{"compound": "tetragonal Cs2CuF6(112) slab", "space_group": "I4/mmm", "system": "top layer 2 F, then Cs2CuF2, from the bulk band edges", "method": "HSE06", "surface electron affinity [eV]": 7.35}
{"compound": "film of BaMg2Sb2(0001) (P-3m1) on Cu2CdGeSe4(001) (I-42m)", "method": "r2SCAN+rVV10", "work of separation [J/m²]": 0.70, "shortest distance across [Å]": 2.54, "interface dipole [eV]": -0.50}
{"compound": "monolayer WSi2N4 on Fe(110)", "method": "r2SCAN+rVV10 with HSE06 band edges", "remark": "this method failed a lab check: a barrier's change between two contacts, against spectra", "electron barrier [eV]": 0.936, "hole barrier [eV]": 1.758}
{"compound": "trigonal CaZnSnF6", "space_group": "P312", "method": "r²SCAN", "remark": "has imaginary modes; without LO-TO splitting", "top optical phonon [cm-1]": 418}
{"compound": "Rb4Mg3H10", "space_group": "Cmce", "system": "Co on Mg's site, site 4a at 0 0 0", "method": "r2SCAN with HSE06 band edges", "remark": "further charges may be stable", "zero phonon line (hole capture at charge 0) [eV]": 3.25, "relaxation energy (hole capture at charge 0) [eV]": 1.07, "mean phonon energy (hole capture at charge 0) [meV]": 144, "classical barrier to nonradiative capture (hole capture at charge 0) [eV]": 1.12, "emission peak if radiative (hole capture at charge 0) [eV]": 2.19, "emission width at 300 K (hole capture at charge 0) [eV]": 0.93}
{"compound": "monoclinic CuTcI6", "space_group": "C2/m", "method": "r2SCAN+rVV10", "volume [Å³/atom]": 33.8}
{"compound": "triclinic Mg7Mn2V3O12", "space_group": "P-1", "method": "r2SCAN+U", "bulk modulus [GPa]": 170}
{"compound": "monoclinic C18H22Cl4N10O3Re2", "space_group": "C2/m", "method": "r2SCAN+rVV10", "electrons per atom (filled shells, N 2p)": 3.2, "band centre from the valence band top (filled shells, N 2p) [eV]": -5.76, "electrons per atom (filled shells, H 1s)": 0.7, "band centre from the valence band top (filled shells, H 1s) [eV]": -7.03, "electrons per atom (filled shells, Cl 3p)": 5.5, "band centre from the valence band top (filled shells, Cl 3p) [eV]": -2.70}